DFT results

Calculations on a Ca3Zr/amorphous ZrO2 stack with r2SCAN meta-GGA (remark: a learned potential made the glass; this method failed a lab check: effective work function on HfO₂) yield an effective work function of 3.58 eV.
Calculations on Ba2Zn2SnSi in No. 187 with r2SCAN meta-GGA yield an unscreened free-carrier plasma energy ħω_p of 2.08 eV, a minimum unscreened ħω_p over polarizations of 1.10 eV, a lowest plasmon energy of 10.42 eV, an absorptance averaged over the solar spectrum in the opaque limit of 57 %, a visible light transmittance of a 10 nm film of 42 % and a width of the hyperbolic region of 0.00 eV.